Compound; Symmetry; Case; Functional; Remark; Result
NbIrCu4; F-43m; -; PET-OMat-S (machine-learned potential); -; bulk modulus K 190 GPa
Ca3S2Te; P-3m1; -2.25% equibiaxial strain in (0001); PET-OMat-S (machine-learned potential); without LO-TO splitting; top zone-centre optical mode 299 cm-1
CoRhAs; Pnma; -; r2SCAN; -; "plasma frequency 2.72 eV; Fermi velocity v_F (rms) 2.65 ×10⁵ m/s; λ × ρ_0 21.4 ×10⁻¹⁶ Ω m²; lowest Drude plasma frequency 2.60 eV; max. plasma freq. 2.78 eV; electrical resistivity times electron mean free path (ρ·λ) for transport along the best axis 19.9 ×10⁻¹⁶ Ω m²"
MgGaSnN3; Cc; neutral nitrogen-site vacancy (V_N) (next to 2 Ga, 1 Mg and 1 Sn), supercell of 36 atoms; r2SCAN; -; "avg. 1NN radial relaxation around the defect (+ outward, − inward) 0.016 Å; largest host-atom relaxation distance 0.205 Å"